CuNiCo4S8 (F-43m) by r2SCAN meta-GGA -> E_form -0.53 eV per atom
TiMoAl2 (P4/mmm) by r2SCAN meta-GGA -> E_form -0.35 eV per atom